First-principles data

crystal, space group, case, method, remark, result
Laves phase Cu₃Mg₂Si, -, dilute Ru dopant, DFT-r2SCAN, it replaces Cu; with a chemical potential of -0.28 eV for the replaced atom, E_sol relative to the pure solute element -0.23 eV
CuTiBaAs₂, I4̄m2, dilute Cr dopant, DFT-r2SCAN, it replaces Ti; with a chemical potential of -1.73 eV for the replaced atom, E_sol relative to the pure solute element -1.03 eV
niobium arsenide, I4₁md, dilute Ba dopant, DFT-r2SCAN, it replaces Nb; with a chemical potential of -1.35 eV for the replaced atom, E_sol relative to the pure solute element 3.29 eV
NiAs-type PtBi, P63/mmc, dilute Al solute, DFT-r2SCAN, it replaces Bi; with a chemical potential of -0.56 eV for the replaced atom, E_sol relative to the pure solute element -1.42 eV
silver subfluoride (Ag₂F), P3̄m1, dilute Ir dopant, DFT-r2SCAN, it replaces Ag; with a chemical potential of -0.2 eV for the replaced atom, E_sol relative to the pure solute element 2.45 eV
MnCuSr₂O₃S, P4/nmm, dilute Ti dopant, DFT-r2SCAN, it replaces Mn; with a chemical potential of -2.03 eV for the replaced atom, E_sol relative to the pure solute element -6.11 eV
Ta₅B₆, Cmmm, dilute Cu dopant, DFT-r2SCAN, it replaces B; with a chemical potential of -0.49 eV for the replaced atom, E_sol relative to the pure solute element 1.47 eV
tetragonal Mo5Si3, I4/mcm, dilute Zr solute, DFT-r2SCAN, it replaces Mo; with a chemical potential of -0.31 eV for the replaced atom, E_sol relative to the pure solute element -0.95 eV
MnScGe, P6̄2m, dilute As dopant, DFT-r2SCAN, it replaces Ge; with a chemical potential of -1.44 eV for the replaced atom, E_sol relative to the pure solute element -2.15 eV
MoTaN, P4/nmm, dilute Cu dopant, DFT-r2SCAN, it replaces Ta; with a chemical potential of -1.63 eV for the replaced atom, E_sol relative to the pure solute element 1.09 eV
Rh₆ScP₄, P6̄, dilute Y dopant, DFT-r2SCAN, it replaces Sc; with a chemical potential of -2.75 eV for the replaced atom, E_sol relative to the pure solute element -3.09 eV
iron disilicide, P4/mmm, dilute Ga dopant, DFT-r2SCAN, it replaces Si; with a chemical potential of -0.09 eV for the replaced atom, E_sol relative to the pure solute element 0.03 eV
iridium, -, dilute Mn dopant, DFT-r2SCAN, it replaces Ir, E_sol relative to the pure solute element -0.95 eV; solution energy at the solubility limit 0.20 eV; volume change -0.9 Å³ per solute atom; impurity moment μ_imp 3.5 μ_B
Co₂₁U₂B₆, Fm3̄m, dilute Mn dopant, DFT-r2SCAN, it replaces Co; with a chemical potential of 0.0 eV for the replaced atom, E_sol relative to the pure solute element -0.71 eV
BiPdSr, Pnma, dilute Cu dopant, r²SCAN+rVV10, it replaces Pd; with a chemical potential of -0.45 eV for the replaced atom, E_sol relative to the pure solute element 0.30 eV
Sn₄Ir, P3₁21, dilute Mn dopant, DFT-r2SCAN, it replaces Sn; with a chemical potential of 0.0 eV for the replaced atom, E_sol relative to the pure solute element -0.15 eV
dicobalt boride, I4/mcm, dilute Au dopant, DFT-r2SCAN, it replaces Co; with a chemical potential of 0.0 eV for the replaced atom, E_sol relative to the pure solute element 2.39 eV
CaF2-type nickel disilicide, -, dilute P dopant, DFT-r2SCAN, it replaces Si; with a chemical potential of -0.1 eV for the replaced atom, E_sol relative to the pure solute element 0.52 eV
Al₈C₃N₄, R3̄m, dilute substitutional yttrium on the aluminum site, DFT-r2SCAN, with a chemical potential of -0.39 eV for the replaced atom, E_sol relative to the pure solute element -0.13 eV
ScZrN2, P4/mmm, dilute Si solute, DFT-r2SCAN, it replaces Zr; with a chemical potential of -2.95 eV for the replaced atom, E_sol relative to the pure solute element 2.32 eV
Nb₃Si₂, P4/mbm, dilute Ga dopant, DFT-r2SCAN, it replaces Si; with a chemical potential of -0.3 eV for the replaced atom, E_sol relative to the pure solute element 0.14 eV
Pt₃Ni, P4/mmm, dilute Si dopant, DFT-r2SCAN, it replaces Ni; with a chemical potential of -0.31 eV for the replaced atom, E_sol relative to the pure solute element -1.90 eV
RhY₂Si₂, C2/m, dilute Sb dopant, DFT-r2SCAN, it replaces Si; with a chemical potential of -1.41 eV for the replaced atom, E_sol relative to the pure solute element -1.50 eV